Computed values

Al3PNSb (space group P3m1, No. 156) was studied in DFT-HSE06, where its volume equals 19 Å³ per atom.

GaIn2Y (space group P4/mmm, No. 123) was studied in DFT-r2SCAN, where its bulk modulus equals 64 GPa.

Ga3InNb12 (space group Pmmm, No. 47) was studied in DFT-r2SCAN, where its nearest neighbours (Nb–Nb) equals 2.48 Å, its nearest neighbours (Nb–Ga) equals 2.84 Å and its nearest neighbours (Nb–In) equals 2.93 Å.

Within DFT-r2SCAN, RuO2F2 (space group P41212, No. 92) is found to have an interband ε2 (0.5 eV) of 69, an interband ε2 (0.75 eV) of 35, an interband ε2 (1 eV) of 22, an interband ε2 (1.25 eV) of 12, an interband ε2 (1.5 eV) of 10 and an interband ε2 (2 eV) of 6.0.

Within r2SCAN+U, CuTi3V2P6O24 (space group P1, No. 1) is found to have an elastic constant (C44) of 55.0 GPa, an elastic constant (C55) of 58.9 GPa, an elastic constant (C66) of 60.1 GPa, an elastic constant (C14) of 1.2 GPa, an elastic constant (C15) of -15.4 GPa and an elastic constant (C16) of -7.5 GPa.

In3BN2P2 (space group P-4m2) (-0.75% biaxial strain in the (001) plane) was studied in TM, where its density of states within about 0.2 eV of the Fermi level equals 0.128 states/eV per atom, its energy relative to the unstrained cell equals 1.019 meV/atom and its mean in-plane stress, positive in tension equals -1.108 GPa.

HgMgPbF6 (space group P-31c, No. 163) was studied in DFT-HSE06, where its theoretical least direct gap equals 4.69 eV, its theoretical band gap with spin-orbit coupling equals 4.28 eV and its theoretical least direct gap with spin-orbit coupling equals 4.60 eV.

SrF2 (space group P-62m, No. 189) was studied in DFT-r2SCAN, where its formation energy equals -4.2 eV per atom. Experiment gives SrF2 (Fm-3m) a formation enthalpy of -1215 kJ/mol (298 K).